Computed values

r2SCAN predicts that GaCu<sub>2</sub>Mg<sub>3</sub>Ca<sub>2</sub> in Cm, No. 8 has a bulk modulus K of 42 GPa. r2SCAN+rVV10 shifted to the HSE06 gap predicts that Sn2BiNaBr8 in P2/m has a theoretical energy difference ΔE (absorption onset minus band gap) of 0.30 eV, a photon energy hν at the 10 per micron onset of direct absorption of 2.98 eV, a coefficient of direct absorption for 589 nm light of 0.00 per μm and a limiting efficiency of a 0.5-micrometre-thick solar cell based on the direct absorption spectrum of 6.8 %. r2SCAN predicts that AgHgPuO5 in C2/c has a silver electric field gradient (V<sub>zz</sub>) of -10.6 ×10²¹ V/m² and an EFG asymmetry parameter η at the Ag site of 0.80. r2SCAN+rVV10 gives Rb2NaYCl6 in P21/c a DOS effective mass m<sub>d</sub>* of the conduction band of 5.1 m0, an effective DOS N<sub>c</sub> (T = 300 K) of 2.9e+20 cm⁻³, a ΔE to next CB of 0.00 eV, an effective mass of a hole (m*<sub>h</sub>) of 5.6 m0, a m<sub>h</sub>* (DOS) of 10 m0 and an effective valence band density of states (300 K) of 8.5e+20 cm⁻³. r2SCAN with spin–orbit coupling predicts that hole carriers in Sr<sub>2</sub>BaSb<sub>2</sub> in P-3m1, No. 164 (remark: The undoped crystal's own electrons and holes change the coefficient by 10 μV/K or more up to 10¹⁸ per cm³ at 900 K, and the second set's often at heavier doping and lower temperature too. Those values hang on the gap, and on giving electrons and holes the same relaxation time. r2SCAN usually makes a gap too narrow. HSE06 gives these bands a gap of 1.58 eV) has a maximum PF/τ at 300 K of 10 ×10¹⁰ W/(m K² s), a maximum PF/τ at 600 K of 19 ×10¹⁰ W/(m K² s) and a maximum PF/τ at 900 K of 23 ×10¹⁰ W/(m K² s). r2SCAN+rVV10 gives Tl(OH)F<sub>2</sub>·H<sub>2</sub>O in Cm, No. 8 a magnetic moment per atom of 0.00 Bohr magnetons per atom. r2SCAN gives IrCo<sub>2</sub>Zr<sub>3</sub> in Cmmm, No. 65 a net magnetization of 0.31 T and a spin polarization at E<sub>F</sub> of 55 %. r2SCAN gives Ca2ZnSi in Amm2 a shortest Zn–Si distance of 2.47 Å, a shortest Ca–Zn distance of 3.08 Å and a shortest Ca–Si distance of 3.15 Å. r2SCAN+rVV10 predicts that BiGa<sub>2</sub>CaAs in P2<sub>1</sub>/m, No. 11 has a bulk modulus K of 52 GPa. PBEsol gives NiSn2 in Fm-3m (remark: without LO-TO splitting) a maximum zone-center phonon frequency (no LO-TO splitting) of 167 cm⁻¹. TPSS gives ordered Hf<sub>0.5</sub>Ti<sub>0.5</sub>B<sub>2</sub> in P6/mmm, No. 191 (1/1 SL) (remark: doubtful: the average over energy may be far from the value at the Fermi level itself, and can even change the other way) a density of states within about 0.4 eV of the Fermi energy of 0.124 states/eV per atom. r2SCAN+rVV10 predicts that Ti<sub>0.62</sub>Mg<sub>0.38</sub>O<sub>1.62</sub> glass (remark: a learned potential made the glass) has an average Born effective charge of Mg of 2.28 e, an average Born effective charge of O of -2.36 e and an average Born effective charge of Ti of 4.76 e. r2SCAN+rVV10 shifted to the HSE06 gap predicts that plutonium(III) iodide (PuI<sub>3</sub>) in R-3, No. 148 has a theoretical energy difference ΔE (absorption onset minus band gap) of 0.12 eV, a photon energy hν at the 10 per micron onset of direct absorption of 3.97 eV, a coefficient of direct absorption for 589 nm light of 0.00 per μm and a limiting efficiency of a 0.5-micrometre-thick solar cell based on the direct absorption spectrum of 5.5 %. r2SCAN gives Li<sub>5</sub>Si<sub>2</sub>As<sub>4</sub> in C2/m, No. 12 an ε<sub>1</sub> at 633 nm of 8.9 and an imaginary part of the dielectric constant at a wavelength of 633 nm of 0.56. r2SCAN gives Sr2CuRuO6 in Cm a C<sub>44</sub> of 27.1 GPa, a C<sub>55</sub> of 63.6 GPa, a C<sub>66</sub> of 39.1 GPa, a C<sub>15</sub> of -12.3 GPa, a C<sub>25</sub> of 7.0 GPa and a C<sub>35</sub> of 3.5 GPa. r2SCAN+rVV10 gives Cm ScAl3N4(010) [wurtzite (11-20)] on Pca21 ZrO2(210) a work per unit area to separate the interface into two free surfaces of 1.92 J/m2, a closest atomic contact across the interface of 1.80 Å and an interface dipole barrier of -0.0198 eV. HSE06 predicts that SnBa<sub>3</sub>O<sub>5</sub> in P4/ncc, No. 130 has a theoretical minimum direct band gap of 3.29 eV and a theoretical electronic band gap E<sub>g</sub> with SOC included of 3.29 eV. r2SCAN predicts that TiRhInO<sub>5</sub> in Cc, No. 9 has a theoretical bandgap of 1.52 eV. SCAN predicts that Ir<sub>4</sub>Mn<sub>3</sub>Ti in Cmmm, No. 65 has a formation energy per atom of -0.66 eV/atom. r2SCAN predicts that La12Co6Si in Im-3 has a number of interstitial electrons per formula unit of 0.58. PBEsol predicts that SnPd<sub>2</sub>Pt<sub>2</sub> in C2/m, No. 12 has a bulk modulus K of 212 GPa. r2SCAN predicts that Bi<sub>3</sub>PtNi in P2<sub>1</sub>/m, No. 11 (uniaxial strain ε = +0.75% along [001]) has a density of states within about 0.2 eV of the Fermi energy of 0.473 states/eV per atom. r2SCAN predicts that LaCaSrSbO<sub>6</sub> in P-1, No. 2 has a ratio of bulk to shear moduli (K/G) of 2.25, a longitudinal wave speed c<sub>L</sub> of 6.15 km s⁻¹, a transverse speed of sound of 3.25 km s⁻¹, a mean acoustic wave velocity of 3.63 km s⁻¹, a Debye temperature of 443 K and a κ<sub>ph</sub>,min of 1.2 W/m-K. HSE06 predicts that AlGaCu<sub>2</sub>S<sub>4</sub> (101) in I-4, No. 82 (S termination above Ga, S and Al, from the bulk band edges) has a surface ionization energy of 6.19 eV.